Simulation summary

[HSE06] Sr2CaV2O8 (Cm): unit cell volume (Z = 2) = 359.4 Å³
[PET-MAD-S 1.6 (machine-learned potential)] AlZnSbSe (R3m): unit cell volume (hexagonal axes, 12 atoms) = 315.6 Å³
[r2SCAN] CuYBaS₃ (Cmcm): unit cell volume = 555.0 Å³, number of formula units Z = 4
[PBE+D3(BJ)] SnTiS₄ (C2/m): unit cell volume = 488.9 Å³, number of formula units Z = 4, volume per atom = 20.37 Å³
[PBEsol] Zr₂InNaO₆ (P4/mmm): unit cell volume = 135.3 Å³, number of formula units Z = 1
[LDA] alpha-GeSe (Pnma): unit cell volume = 172.9 Å³, number of formula units Z = 4
[MS-B86bl] Zn₂Mg₂Ba (I4/mmm): unit cell volume (10 atoms) = 265.9 Å³, volume per atom = 26.59 Å³
[r2SCAN] GaCu₄Y (Cmmm): unit cell volume (12 atoms) = 179.8 Å³
[r2SCAN] Ga5NAs4 (Imm2): unit cell volume (Z = 2) = 401.7 Å³
[PET-OMat-S (machine-learned potential)] WMoGe2Si2 (P4mm): unit cell volume = 86.94 Å³, number of formula units Z = 1, volume per atom = 14.49 Å³
[SevenNet-l3i5 (machine-learned potential)] VRhPd6 (P4/mmm): unit cell volume = 120.3 Å³, number of atoms in the cell = 8
[HSE06+D3(BJ)] C₂MgN₂Se₂ (P2₁/c): unit cell volume = 261.9 Å³, number of atoms in the cell = 14, volume per atom = 18.71 Å³
[MACE-MPA-0+D3(BJ) (machine-learned potential)] SrLi₂Se₂ (P-3m1): unit cell volume = 112.6 Å³, number of atoms in the cell = 5, volume per atom = 22.53 Å³
[r2SCAN+rVV10] BeZn₂Te₃ (P3₁): unit cell volume = 471.2 Å³, number of formula units Z = 3
[PBE] TaC (P3m1): unit cell volume (10 atoms) = 140.9 Å³, volume per atom = 14.09 Å³
[PBEsol] YMgLa2 (Fm-3m): unit cell volume (Z = 4) = 501.3 Å³
[PBE0] InCuCs₂Br₆ (Fm-3m): unit cell volume = 1284 Å³, number of formula units Z = 4
[r2SCAN+rVV10] InMgF₃ (Pm-3m): unit cell volume (Z = 1) = 66.25 Å³
[PBEsol] Ag2Sn (P-1): unit cell volume (Z = 2) = 114.7 Å³
[r2SCAN] TcW₄ (I4/m): unit cell volume (10 atoms) = 156.0 Å³, volume per atom = 15.60 Å³
[r2SCAN+U] MoYBa₂O₆ (Immm): unit cell volume = 297.6 Å³, number of formula units Z = 2
[LDA] PbPdS₄ (P2/m): unit cell volume (6 atoms) = 111.3 Å³
[MACE-MPA-0 (machine-learned potential)] Ho₂SbO₂ (I4/mmm): unit cell volume = 191.8 Å³, number of atoms in the cell = 10, volume per atom = 19.18 Å³
[PET-MAD-S 1.6 (machine-learned potential)] Zn4SnTe5 (R-3m): unit cell volume (hexagonal axes, 30 atoms) = 752.7 Å³, volume per atom = 25.09 Å³